{"compound": "Hf2RhGa3", "space_group": "Cm", "method": "r2SCAN", "unscreened free-electron (Drude) plasma energy [eV]": 3.55, "smallest eigenvalue of the unscreened plasma frequency tensor [eV]": 3.16, "lowest plasmon frequency [eV]": 15.24, "solar absorptivity of the opaque material [%]": 45, "T_lum (film thickness 10 nm) [%]": 26, "width of the energy range where the principal components of Re ε differ in sign [eV]": 0.00}
{"compound": "(110)-oriented tetragonal In₂SbS surface", "space_group": "P4/mmm, tetragonal", "method": "r2SCAN+rVV10", "work function φ [eV]": 4.43}
{"compound": "CaLa2Pt9", "space_group": "R-3m", "method": "r2SCAN", "calcium electric field gradient (Vzz) [×10²¹ V/m²]": 4.13, "Ca quadrupolar asymmetry parameter ηQ": 0.00, "unsigned quadrupole coupling constant (QCC) of Ca [MHz]": 4.08, "highest nuclear quadrupole resonance frequency of calcium [MHz]": 0.874, "lanthanum electric field gradient (Vzz) [×10²¹ V/m²]": 1.51, "La quadrupolar asymmetry parameter ηQ": 0.00}
{"compound": "C3H9IGe", "space_group": "P21/m", "system": "on the lattice of C3H9ISn", "method": "HSE06+BSE", "binding energy Eb of the lowest-energy direct exciton [eV]": 1.789, "refractive index at 589 nm including excitonic effects": 1.824}
{"compound": "monoclinic Ca₉CdO₁₀", "space_group": "C2/m, monoclinic", "system": "vacancy on the O sublattice (VO), site 8j at 0.25 0.1 0.25, in the growth that favours it most", "method": "r2SCAN with HSE06 band edges", "remark": "further charges may be stable", "formation energy in the +2 charge state with the Fermi level at the valence band maximum [eV]": -1.99, "formation energy in the +1 charge state with the Fermi level at the valence band maximum [eV]": 0.25, "formation energy in the 0 charge state with the Fermi level at the valence band maximum [eV]": 3.19}
{"compound": "ScB2 on Si(001)", "method": "r2SCAN", "interfacial energy per unit area (γ_int) [J/m^2]": 1.61}
{"compound": "Al₂HfO₅ glass", "system": "substitutional Ce impurity at the Al site (CeAl), mean over sites", "method": "HSE06", "remark": "this method failed its lab check; a learned potential made the glass; the carrier often lies away from the defect", "(0/-) defect level above the top of the valence band [eV]": 5.11, "(0/-) defect level below the bottom of the conduction band [eV]": 0.62}
{"compound": "Bi4MgO9", "space_group": "P2/c", "method": "r2SCAN shifted to the HSE06 gap", "refractive index for 589 nm light polarised at an angle of 28° to the a-axis": 2.40, "refractive index nb at 589 nm": 2.49, "refractive index at 589 nm at 12° to the c axis": 2.58}
{"compound": "alpha-LiAlH₄", "method": "r2SCAN", "electron effective mass along b [m_0]": 0.42, "electron effective mass me* at 26° to [101] [m_0]": 0.63, "electron effective mass me* at 3° to [10−1] [m_0]": 1.3}
{"compound": "Rh2Ni2Mg3In", "space_group": "Fmmm", "system": "+3% biaxial strain in the (100) plane", "method": "MS-PBEl", "atomic volume [Å³/atom]": 15.2}
{"compound": "C18H12N2O", "space_group": "Pc", "method": "r2SCAN+rVV10", "distance to the convex hull [meV atom⁻¹]": 199, "cohesive energy Ec [eV per atom]": 5.46, "ρ_calc [g/cm^3]": 1.46}
{"compound": "orthorhombic BaBi₂O₅", "space_group": "Cmcm, orthorhombic", "method": "r2SCAN", "imaginary part of the interband dielectric function at 3 eV": 2.6, "imaginary part of the interband dielectric function at 5 eV": 2.3}